First-principles data

According to HSE06, MnBrF (space group No. 11) has a computed band gap of 4.6 eV.
At the optB86b-vdW level, Ru3PtCu2Al6 (space group No. 107) shows a computed band gap of 0.0 eV.
According to DD-RSH-CAM with spin-orbit coupling, CaMg2AsP (space group No. 156) has a computed band gap of 2.2 eV.
At the HSE06 level, Co2CrSi (space group No. 225) shows a computed band gap of 0.0 eV.
According to HSE06, Ce(OH)2F (space group No. 11) has a computed band gap of 3.8 eV.
As measured, AgBr (Fm-3m) has a band gap of 2.68 eV. At the HISS level, rock-salt AgBr (space group Fm-3m) (on the r2SCAN structure) shows a computed band gap of 2.6 eV.
At the HSE06 level, a (001) slab of Ta2W (space group No. 139) (19.5 Å film) shows a computed band gap of 0.0 eV.
At the r²SCAN level, HfZr3Ti4Ge4 (space group No. 38) shows a computed band gap of 0.0 eV.
According to HSE06, MnIrZn4 (space group No. 12) has a computed band gap of 0.0 eV.
At the PBEsol+DMFT level, MnAlTe (space group No. 216) (on the lattice of MnRhTe) shows a computed band gap of 0.0 eV.
According to r²SCANh, Zr3TiN4O2 (space group No. 8) has a computed band gap of 2.3 eV.
At the LDA level, CuVO3 (space group No. 204) shows a computed band gap of 0.0 eV.
According to r²SCAN+U, Mn5Ti4O18 (space group C2/m) has a computed band gap of 1.6 eV.
According to HSE06, BaAl2C2 (space group No. 164) (remark: doubtful) has a computed band gap of 0.3 eV.
At the HSE06@PBE level, AlB2N3 (space group No. 8) (at 3 GPa) shows a computed band gap of 3.7 eV.
According to HSE06, CaNiGeH (space group P4/nmm) has a computed band gap of 0.0 eV.
At the GW (G₀W₀@r²SCAN) level, Sr3(BO3)2 (space group R-3c) shows a computed band gap of 7.4 eV.
According to r²SCAN+D4, Cu3AgCl4 (space group No. 121) (+1.6% biaxial strain in the (001) plane) has a computed band gap of 0.8 eV.
According to r²SCAN+rVV10, Cs5Cd4As2Te2I3 (space group P4/mmm) has a computed band gap of 1.6 eV.
According to HSE06, Cd2Hg2ZnSe5 (space group No. 8) (+1.5% biaxial strain in the (001) plane) has a computed band gap of 0.8 eV.
At the HSE06 level, LiCa4Al3N6 (space group Im-3m) shows a computed band gap of 0.8 eV.
At the HSE06 level, the (10-10) surface of La3Bi2Se (space group P-3m1) (7.8 Å film) shows a computed band gap of 0.0 eV.
According to GGA-PBEsol, Hg4SSeTe2 (space group I-42m) (+2.4% uniaxial strain along [110], other dimensions held) has a computed band gap of 0.0 eV.
According to HSE06, SnGe2Te3 (space group Immm) has a computed band gap of 0.2 eV.
At the r²SCAN level, Er3Ni6Si2 (space group Im-3m) (remark: 4f levels left out) shows a computed band gap of 0.0 eV.
According to r²SCAN, K2Ni2ZrS4 (space group P-1) has a computed band gap of 0.1 eV.
At the HSE06 level, BaGa2I4 (space group No. 12) shows a computed band gap of 2.9 eV.
According to r²SCAN, Sc4GeSiC (space group No. 63) has a computed band gap of 0.0 eV.
According to HSE06, AgZnGaAl2 (space group No. 107) has a computed band gap of 0.0 eV.
At the r²SCAN level, YMg2In3 (space group No. 123) shows a computed band gap of 0.0 eV.
At the HSE06 level, YbCmSe3 (space group No. 63) shows a computed band gap of 0.9 eV.
According to v2-sregTM, Fe2PtNi9 (space group No. 123) has a computed band gap of 0.0 eV.